Cu1 Ir1 Mg4 Sn2 (P-6m2, hexagonal); optB88-vdW; DOS near E$_{F}$ (about ±0.2 eV) 0.272 states/eV per atom
Hf2 Nb1 S3 Te3 (P3m1, trigonal), -3% (0001) biaxial strain; r2SCAN+D3(BJ); DOS near E$_{F}$ (about ±0.2 eV) 0.470 states/eV per atom; average in-plane normal stress (+ tensile, − compressive) -4.052 GPa
Pt2Pd2Mg (Immm), on the lattice of Pt2Pd2Zn; HSE12; DOS near E$_{F}$ (about ±0.2 eV) 0.376 states/eV per atom
As1 Au1 C2 Ti4 (P-6m2, hexagonal), (11-20) surface, film thickness 7.7 Å; r2SCAN+SOC; DOS near E$_{F}$ (about ±0.2 eV) 0.579 states/eV per atom
Ag1 Pd2 Zn1 (Fm-3m, cubic), initial space group: Fm-3m; LDA; DOS near E$_{F}$ (about ±0.2 eV) 0.195 states/eV per atom; mean Fermi velocity ⟨v$_{F}$⟩ 9.174 10⁵ m/s; polycrystalline shear modulus in the Voigt-Reuss-Hill approximation 30.39 GPa; Young's modulus (Voigt–Reuss–Hill average) 86.30 GPa; elastic stiffness constant C$_{11}$ 187.2 GPa; elastic stiffness constant C$_{12}$ 176.1 GPa
VSn3 (I4/mmm); AM05; DOS near E$_{F}$ (about ±0.2 eV) 0.884 states/eV per atom; mean Fermi velocity ⟨v$_{F}$⟩ 3.852 10⁵ m/s; DOS spin polarization near E$_{F}$ 41.84 %
Cr1 Rh4 Ti5 (P4/mmm, tetragonal); r2SCAN; DOS near E$_{F}$ (about ±0.2 eV) 0.796 states/eV per atom
C1 Ga1 Ti2 (R-3m, rhombohedral); PBEsol; DOS near E$_{F}$ (about ±0.2 eV) 0.346 states/eV per atom; mean Fermi velocity ⟨v$_{F}$⟩ 4.262 10⁵ m/s
Se6 Ta1 Zr2 (R-3, rhombohedral), two-dimensional (2D) nanosheet, 1 monolayer; LDA (remark: doubtful: the average over energy may be far from the value at the Fermi level itself, and can even change the other way); DOS near E$_{F}$ (about ±0.2 eV) 0.447 states/eV per atom
Ir1 Ta1 (Cmmm, orthorhombic), using the VIr cell parameters; TASK; DOS near E$_{F}$ (about ±0.2 eV) 0.567 states/eV per atom; mean Fermi velocity ⟨v$_{F}$⟩ 4.491 10⁵ m/s
Au1 In1 Ni2 (P4/mmm, tetragonal); HSE06; DOS near E$_{F}$ (about ±0.2 eV) 0.174 states/eV per atom; mean Fermi velocity ⟨v$_{F}$⟩ 6.995 10⁵ m/s
Ag1 Cu3 (C2/m, monoclinic), +1.2% (001) biaxial strain; HSE06; DOS near E$_{F}$ (about ±0.2 eV) 0.226 states/eV per atom; mean Fermi velocity ⟨v$_{F}$⟩ 13.54 10⁵ m/s
Zr4PtCu (I422), +1% biaxial strain in the (100) plane; BEEF-vdW; DOS near E$_{F}$ (about ±0.2 eV) 1.121 states/eV per atom; E(ε) − E(0) 1.438 meV atom⁻¹; average in-plane normal stress (+ tensile, − compressive) 1.208 GPa
RhZn (Pm-3m); WC; DOS near E$_{F}$ (about ±0.2 eV) 0.779 states/eV per atom; mean Fermi velocity ⟨v$_{F}$⟩ 4.737 10⁵ m/s; direction-averaged ω$_{p}$ 7.080 eV; mean ρ$_{0}$ × λ over crystal directions 7.382 10⁻¹⁶ Ω m²
beta1-Cu3Al (Fm-3m); r2SCAN+D3(BJ); DOS near E$_{F}$ (about ±0.2 eV) 0.252 states/eV per atom; mean Fermi velocity ⟨v$_{F}$⟩ 12.29 10⁵ m/s
N4 W1 Zr4 (I4/m, tetragonal); vdW-DF3-opt2; DOS near E$_{F}$ (about ±0.2 eV) 0.212 states/eV per atom
Fe2Pt5Ni2Si (P4/mmm); HSE06; DOS near E$_{F}$ (about ±0.2 eV) 0.288 states/eV per atom; DOS spin polarization near E$_{F}$ -24.72 %; largest on-site spin moment 3.397 Bohr magnetons
Al3 Co2 (P-3m1, trigonal), -1% (11-20) biaxial strain; PBEsol; DOS near E$_{F}$ (about ±0.2 eV) 0.772 states/eV per atom; E(ε) − E(0) 2.605 meV atom⁻¹; average in-plane normal stress (+ tensile, − compressive) -3.165 GPa
Co2 Ni2 Pd1 (I4/mmm, tetragonal), (110) surface, film thickness 3.6 Å; PBEsol; DOS near E$_{F}$ (about ±0.2 eV) 1.513 states/eV per atom; DOS spin polarization near E$_{F}$ -79.94 %; largest on-site spin moment 1.965 Bohr magnetons
Al3 Ir1 (P6$_{3}$/mmc, hexagonal), (0001) surface, film thickness 3.9 Å; LDA; DOS near E$_{F}$ (about ±0.2 eV) 1.512 states/eV per atom
Al1 Ru1 Y1 (P-62m, hexagonal); HSEsol; DOS near E$_{F}$ (about ±0.2 eV) 0.436 states/eV per atom; polycrystalline shear modulus in the Voigt-Reuss-Hill approximation 39.77 GPa; Young's modulus (Voigt–Reuss–Hill average) 107.8 GPa; elastic stiffness constant C$_{11}$ 167.4 GPa; elastic stiffness constant C$_{12}$ 88.13 GPa; elastic stiffness constant C$_{13}$ 113.2 GPa
Al1 Mo2 Ti3 (P4/mmm, tetragonal), pressurized to 4 GPa; PBEsol; DOS near E$_{F}$ (about ±0.2 eV) 1.006 states/eV per atom
SrLa2 (I4/mmm), (110) surface, 7.9 Å film; r2SCAN; DOS near E$_{F}$ (about ±0.2 eV) 1.456 states/eV per atom
1T''-NbTe$_{2}$, +1.5% strain applied along the [010] axis; r2SCAN; DOS near E$_{F}$ (about ±0.2 eV) 0.413 states/eV per atom; E(ε) − E(0) 1.377 meV atom⁻¹; axial stress under uniaxial loading (tensile positive) 1.125 GPa